Calculations on Ga8AlInAs2P8 (C2) with HSE06 hybrid DFT yield a computed bandgap of 2.16 eV.

With r2SCAN+rVV10, we obtain for monoclinic silver phosphide Ag4P3 (#12) a computed bandgap of 0.00 eV.

With DD-RSH-CAM, we obtain for orthorhombic indium tungstate (In2W3O12) (#60) (-1.5% biaxial strain in the (001) plane) a computed bandgap of 8.65 eV.

With r2SCAN meta-GGA, we obtain for DyPtSi3 (I4mm) a computed bandgap of 0.00 eV.

With r2SCAN+rVV10, we obtain for Rb2Ba(CO3)2 (R-3m) a computed bandgap of 4.07 eV.

With HSE06 hybrid DFT, we obtain for Hf3CoNi2Si3 (P3m1) a computed bandgap of 0.00 eV.

Calculations on LiHg2InTe4 (I-4) with r2SCAN meta-GGA yield a computed bandgap of 0.80 eV.

With HSE06+D3(BJ), we obtain for monoclinic C10H6Tl2F4N4 (#12) (at 3 GPa) a computed bandgap of 2.96 eV.

With HSE06 hybrid DFT, we obtain for tetragonal iron cobalt zinc silicide FeCoZnSi (#123) (1 + 1 superlattice) a computed bandgap of 0.00 eV.

Calculations on TaGeNi12Ga2 (I4/mmm) (-4.5% biaxial strain in the (001) plane) with DFT-LDA yield a computed bandgap of 0.00 eV.

With r2SCAN meta-GGA, we obtain for monoclinic lithium promethium yttrium sulfide Li3PmY2S6 (#12) (remark: 4f levels left out) a computed bandgap of 2.29 eV.

With MS0, we obtain for the (100) surface of tetragonal niobium oxide arsenate (NbAsO5) (#85) (16.5 Å film) a computed bandgap of 2.93 eV.